Simulation summary

MACE-MPA-0 (machine-learned potential) run on Al₃Rh₃Ir₂CoTi₃ (Imm2, #44) (remark: doubtful: it relaxed to a cell whose proportions differ from the given one's by over 8%) finished: volume of the conventional unit cell = 336.1 Å³, number of atoms in the cell = 24
PET-OMat-S+D3(BJ) (machine-learned potential) run on GaP finished: unit cell volume = 161.4 Å³, number of atoms in the cell = 8
HISS run on AlB5P5As (Pm) finished: volume of the conventional unit cell = 157.4 Å³, number of atoms in the cell = 12
r²SCAN run on BaPb3Dy2Ta2O12 (R3) finished: unit-cell volume (hexagonal axes, Z = 6) = 1775 Å³
optB88-vdW run on CaSi2 (I4/mmm) finished: volume of the conventional unit cell = 144.5 Å³, number of formula units Z = 2
LDA run on Ag₃C (P6₃22, #182) finished: volume of the conventional unit cell (Z = 2) = 115.0 Å³
r²SCAN+rVV10 run on SrAgPaS4 (Imma) finished: volume of the conventional unit cell (Z = 4) = 682.6 Å³
r²SCAN run on RbCsCl₂F₈ (I4̄, #82) finished: cell volume V = 428.9 Å³, number of formula units Z = 2
AM05 run on In₂B₃P₂Sb₃ (Imm2, #44) finished: unit cell volume (20 atoms) = 421.9 Å³
r²SCAN+rVV10 run on Cd₂Ba₅Sb₄O₂ (C2/m, #12) finished: conventional cell volume = 766.5 Å³, number of formula units Z = 2
CHGNet 0.3.0 (machine-learned potential) run on Pt finished: conventional cell volume (4 atoms) = 62.87 Å³
r²SCAN+rVV10 run on Pt2GeSiTe2 (P-1) finished: unit cell volume = 250.8 Å³, number of formula units Z = 2
MACE-MPA-0 (machine-learned potential) run on Ge₃Si₃N₈ (P31c, #159) finished: unit cell volume = 324.7 Å³, number of formula units Z = 2
PBEsol run on HgMgS2 (P63mc) finished: unit cell volume (8 atoms) = 192.0 Å³
r²SCAN+rVV10 run on LiAl2SbTe2 (I-4m2) finished: unit cell volume (Z = 2) = 352.4 Å³
BEEF-vdW run on PtCuFe₂ (P4/mmm, #123) finished: unit cell volume (Z = 1) = 52.93 Å³, volume per atom = 13.23 Å³
PBEsol run on WZrO₅ (Pm, #6) finished: cell volume V = 95.89 Å³, number of formula units Z = 1, volume per atom = 13.70 Å³
MACE-MPA-0 (machine-learned potential) run on RhMnBaP₂ (I4̄m2, #119) finished: volume of the conventional unit cell = 199.1 Å³, number of atoms in the cell = 10
r²SCAN+rVV10 run on TiHf₂Sb₃ (R3̄m, #166) finished: conventional cell volume (hexagonal axes) = 420.5 Å³, number of atoms in the cell = 18
r²SCAN run on Mn₂LaNaAs₂O (P4/nmm, #129) finished: cell volume V (Z = 2) = 275.9 Å³, volume per atom = 19.71 Å³
HSE06 run on InB4P5 (Imm2) finished: unit-cell volume (Z = 2) = 274.7 Å³
PET-OMAD-S (machine-learned potential) run on Ca₄N₂HCl (R3̄m, #166) finished: cell volume V (hexagonal axes) = 406.7 Å³, number of atoms in the cell = 24
rev-vdW-DF2 run on AlNi₅Se₂ (I4/mmm, #139) finished: unit cell volume (16 atoms) = 232.1 Å³
r²SCAN+U run on Mg₄Fe₇InS₈O₃₂F₈ (P1̄, #2) finished: conventional cell volume (Z = 1) = 743.4 Å³
PBE0 run on NiCeC₂ (Amm2, #38) finished: cell volume = 107.4 Å³, number of atoms in the cell = 8
PBE run on TiHfPb₂O₆ (Pmm2, #25) finished: volume of the unit cell = 138.6 Å³, number of formula units Z = 1
HISS run on CdPb₃SeTe₃ (Amm2, #38) finished: unit cell volume (Z = 2) = 531.3 Å³
PET-OMat-S (machine-learned potential) run on Sn₃C (Imm2, #44) finished: cell volume V = 429.7 Å³, number of formula units Z = 4
r²SCAN+rVV10 run on BeZn₃S₄ (R3m, #160) finished: volume of the conventional unit cell (hexagonal axes) = 434.9 Å³, number of formula units Z = 3
LDA run on NiCu₂W (I4/mmm, #139) finished: cell volume V = 94.56 Å³, number of formula units Z = 2
MS2 run on zinc-blende SiGe (F-43m) finished: unit cell volume = 171.2 Å³, number of formula units Z = 4, volume per atom = 21.41 Å³
HSE06 run on PtPdNbTi₃ (I4/mmm, #139) finished: unit cell volume (Z = 4) = 385.1 Å³